First-principles data

DFT-r2SCAN gives Na3Ca3AlP4 in P63mc an rms atomic displacement of sodium per Cartesian direction at 298 K of 0.147 Å, an rms atomic displacement of calcium per Cartesian direction at 298 K of 0.107 Å, an rms atomic displacement of aluminum per Cartesian direction at 298 K of 0.089 Å and an rms atomic displacement of phosphorus per Cartesian direction at 298 K of 0.099 Å. DFT-r2SCAN gives tetragonal Sc$_{4}$TiN$_{4}$ in I4/m an rms atomic displacement of scandium per Cartesian direction at 298 K of 0.056 Å, an rms atomic displacement of titanium per Cartesian direction at 298 K of 0.061 Å and an rms atomic displacement of nitrogen per Cartesian direction at 298 K of 0.064 Å. r2SCAN+rVV10 predicts that triclinic Nb$_{2}$S$_{9}$ in P$\bar{1}$ has an rms atomic displacement of niobium per Cartesian direction at 298 K of 0.106 Å and an rms atomic displacement of sulfur per Cartesian direction at 298 K of 0.132 Å. DFT-r2SCAN gives α-Gd$_{2}$S$_{3}$ an rms atomic displacement of gadolinium per Cartesian direction at 298 K of 0.083 Å and an rms atomic displacement of sulfur per Cartesian direction at 298 K of 0.086 Å. DFT-r2SCAN gives SnGe7 in P-43m an rms atomic displacement of tin per Cartesian direction at 298 K of 0.091 Å and an rms atomic displacement of germanium per Cartesian direction at 298 K of 0.089 Å. r2SCAN+U gives monoclinic CaLaCoNbO$_{6}$ in Pc an rms atomic displacement of calcium per Cartesian direction at 298 K of 0.089 Å, an rms atomic displacement of lanthanum per Cartesian direction at 298 K of 0.078 Å, an rms atomic displacement of cobalt per Cartesian direction at 298 K of 0.069 Å, an rms atomic displacement of niobium per Cartesian direction at 298 K of 0.062 Å and an rms atomic displacement of oxygen per Cartesian direction at 298 K of 0.085 Å. DFT-r2SCAN gives SrIn2O4 in Fd-3m an rms atomic displacement of strontium per Cartesian direction at 298 K of 0.087 Å, an rms atomic displacement of indium per Cartesian direction at 298 K of 0.078 Å and an rms atomic displacement of oxygen per Cartesian direction at 298 K of 0.091 Å. DFT-r2SCAN predicts that LaPd2Si2 in I4/mmm has an rms atomic displacement of lanthanum per Cartesian direction at 298 K of 0.074 Å, an rms atomic displacement of palladium per Cartesian direction at 298 K of 0.090 Å and an rms atomic displacement of silicon per Cartesian direction at 298 K of 0.081 Å. r2SCAN+rVV10 gives orthorhombic ordered Ba$_{0.2}$Sr$_{0.8}$S in Immm an rms atomic displacement of barium per Cartesian direction at 298 K of 0.090 Å, an rms atomic displacement of strontium per Cartesian direction at 298 K of 0.092 Å and an rms atomic displacement of sulfur per Cartesian direction at 298 K of 0.095 Å. DFT-r2SCAN gives cubic Tb$_{4}$FeGa$_{6}$Ge$_{6}$ in Im$\bar{3}$m an rms atomic displacement of terbium per Cartesian direction at 298 K of 0.093 Å, an rms atomic displacement of iron per Cartesian direction at 298 K of 0.092 Å, an rms atomic displacement of gallium per Cartesian direction at 298 K of 0.100 Å and an rms atomic displacement of germanium per Cartesian direction at 298 K of 0.092 Å. r2SCAN+U gives orthorhombic NdCoO$_{3}$ an rms atomic displacement of neodymium per Cartesian direction at 298 K of 0.064 Å, an rms atomic displacement of cobalt per Cartesian direction at 298 K of 0.050 Å and an rms atomic displacement of oxygen per Cartesian direction at 298 K of 0.073 Å. DFT-r2SCAN predicts that rhombohedral Ca$_{3}$YRhO$_{6}$ in R$\bar{3}$c has an rms atomic displacement of calcium per Cartesian direction at 298 K of 0.081 Å, an rms atomic displacement of yttrium per Cartesian direction at 298 K of 0.067 Å, an rms atomic displacement of rhodium per Cartesian direction at 298 K of 0.057 Å and an rms atomic displacement of oxygen per Cartesian direction at 298 K of 0.087 Å. DFT-r2SCAN gives LiBeN in P21/c an rms atomic displacement of lithium per Cartesian direction at 298 K of 0.101 Å, an rms atomic displacement of beryllium per Cartesian direction at 298 K of 0.076 Å and an rms atomic displacement of nitrogen per Cartesian direction at 298 K of 0.073 Å. DFT-r2SCAN predicts that 8H perovskite NaBa$_{4}$Ru$_{3}$O$_{12}$ has an rms atomic displacement of sodium per Cartesian direction at 298 K of 0.081 Å, an rms atomic displacement of barium per Cartesian direction at 298 K of 0.090 Å, an rms atomic displacement of ruthenium per Cartesian direction at 298 K of 0.062 Å and an rms atomic displacement of oxygen per Cartesian direction at 298 K of 0.096 Å. DFT-r2SCAN predicts that hP12-WB$_{2}$ in P6$_{3}$/mmc has an rms atomic displacement of tungsten per Cartesian direction at 298 K of 0.043 Å and an rms atomic displacement of boron per Cartesian direction at 298 K of 0.058 Å. DFT-r2SCAN gives tetragonal Nb$_{3}$Ga$_{2}$ in P4/mbm an rms atomic displacement of niobium per Cartesian direction at 298 K of 0.061 Å and an rms atomic displacement of gallium per Cartesian direction at 298 K of 0.062 Å. DFT-r2SCAN gives tetragonal BaZnPF in P4/nmm an rms atomic displacement of barium per Cartesian direction at 298 K of 0.092 Å, an rms atomic displacement of zinc per Cartesian direction at 298 K of 0.103 Å, an rms atomic displacement of phosphorus per Cartesian direction at 298 K of 0.090 Å and an rms atomic displacement of fluorine per Cartesian direction at 298 K of 0.107 Å. DFT-r2SCAN predicts that La3InS6 in P21212 has an rms atomic displacement of lanthanum per Cartesian direction at 298 K of 0.088 Å, an rms atomic displacement of indium per Cartesian direction at 298 K of 0.109 Å and an rms atomic displacement of sulfur per Cartesian direction at 298 K of 0.096 Å. DFT-r2SCAN predicts that hexagonal Ba$_{5}$Re$_{3}$O$_{15}$Cl in P6$_{3}$cm has an rms atomic displacement of barium per Cartesian direction at 298 K of 0.100 Å, an rms atomic displacement of rhenium per Cartesian direction at 298 K of 0.086 Å, an rms atomic displacement of oxygen per Cartesian direction at 298 K of 0.120 Å and an rms atomic displacement of chlorine per Cartesian direction at 298 K of 0.150 Å. DFT-r2SCAN predicts that Rh2O3 in R-3c has an rms atomic displacement of rhodium per Cartesian direction at 298 K of 0.047 Å and an rms atomic displacement of oxygen per Cartesian direction at 298 K of 0.061 Å. r2SCAN+U gives FeCrO3 in R-3 an rms atomic displacement of iron per Cartesian direction at 298 K of 0.062 Å, an rms atomic displacement of chromium per Cartesian direction at 298 K of 0.054 Å and an rms atomic displacement of oxygen per Cartesian direction at 298 K of 0.066 Å. r2SCAN+U gives orthorhombic Y$_{3}$VO$_{6}$ in Cmc2$_{1}$ an rms atomic displacement of yttrium per Cartesian direction at 298 K of 0.068 Å, an rms atomic displacement of vanadium per Cartesian direction at 298 K of 0.067 Å and an rms atomic displacement of oxygen per Cartesian direction at 298 K of 0.080 Å. r2SCAN+rVV10 gives orthorhombic RbSm$_{2}$CuSe$_{4}$ in Cmcm an rms atomic displacement of rubidium per Cartesian direction at 298 K of 0.126 Å, an rms atomic displacement of samarium per Cartesian direction at 298 K of 0.092 Å, an rms atomic displacement of copper per Cartesian direction at 298 K of 0.122 Å and an rms atomic displacement of selenium per Cartesian direction at 298 K of 0.099 Å. r2SCAN+U gives monoclinic V$_{3}$OF$_{5}$ in C2/m an rms atomic displacement of vanadium per Cartesian direction at 298 K of 0.076 Å, an rms atomic displacement of oxygen per Cartesian direction at 298 K of 0.087 Å and an rms atomic displacement of fluorine per Cartesian direction at 298 K of 0.104 Å.